Li3WN3 (R3m) | r²SCAN | crystal density 5.83 g/cc | E_hull (compound itself excluded from the hull) 129 meV atom⁻¹ | cohesive energy per atom 4.59 eV/atom
tetragonal Pb7Si (P-4m2) | r²SCAN | crystal density 7.914 g/cc | average distance from each atom to its closest neighbor 2.903 Å | unit-cell parameter a 4.728 Å | lattice constant c 13.88 Å | average distance from the Pb site to its 4 nearest neighbors 2.958 Å
orthorhombic Mg4TiNbRh4 (Cmmm) | r²SCAN | crystal density 6.58 g/cc | E_hull (compound itself excluded from the hull) 23 meV atom⁻¹ | cohesive energy per atom 4.55 eV/atom | electronic DOS g(EF) 0.28 per eV per atom
triclinic Bi2GaZrVO9 (P1) | r2SCAN+rVV10 | crystal density 7.14 g/cc | cohesive energy per atom 5.48 eV/atom
tetragonal SrCu2Sb2 (P4/nmm) | r²SCAN | crystal density 6.79 g/cc
tetragonal ordered Hg0.5Cd0.5Te (I-42d) | r²SCAN | crystal density 6.67 g/cc | E_hull (compound itself excluded from the hull) 5 meV atom⁻¹ | cohesive energy per atom 1.90 eV/atom
orthorhombic SrSc2TiS6 (P212121) | r2SCAN+rVV10 | crystal density 3.23 g/cc | E_hull (compound itself excluded from the hull) 28 meV atom⁻¹ | cohesive energy per atom 5.44 eV/atom
glassy silicon boron aluminum oxide (B/(Si+B+Al) = 0.26, Al/(Si+B+Al) = 0.07) | r2SCAN+rVV10 (remark: a learned potential made the glass) | mass per unit volume 2.193 g/cc | Young's modulus 57.218 GPa | average cation CN 3.736 | average bond length d_avg 1.575 Å | formation energy relative to the pure elements -2.873 eV/atom
rhombohedral YHf3N3 (R-3m) | r²SCAN | crystal density 11.27 g/cc
rhombohedral Ca2HfTiO6 (R3) | r²SCAN | crystal density 5.24 g/cc | E_hull (compound itself excluded from the hull) 48 meV atom⁻¹
K2Ga3 (I4/mmm) | r2SCAN+rVV10 | crystal density 3.57 g/cc | E_hull (compound itself excluded from the hull) -27 meV atom⁻¹ | cohesive energy per atom 2.42 eV/atom
hexagonal Cs3AgZnGaSb3 (P-6) | r2SCAN+rVV10 | crystal density 5.12 g/cc | E_hull (compound itself excluded from the hull) 21 meV atom⁻¹ | cohesive energy per atom 2.54 eV/atom
glassy Ge–Si–Te–Se (11 at.% Ge, 5 at.% Si, 68 at.% Te and 16 at.% Se) | r2SCAN+rVV10 (remark: a learned potential made the glass) | volumetric mass density 5.17 g/cc
monoclinic Ag2TaF8 (C2/m) | r2SCAN+rVV10 | crystal density 5.80 g/cc
monoclinic BaSrGeSe4 (Pm) | r²SCAN | crystal density 4.798 g/cc | average distance from each atom to its closest neighbor 2.591 Å | unit-cell parameter a 7.115 Å | cell length b 7.088 Å | lattice constant c 8.866 Å | lattice parameter β (conventional cell) 108.2 degrees
trigonal Ba2HfIrO6 (P-3m1) | r²SCAN | crystal density 8.67 g/cc | E_hull (compound itself excluded from the hull) 44 meV atom⁻¹ | cohesive energy per atom 6.17 eV/atom | electronic DOS g(EF) 0.36 per eV per atom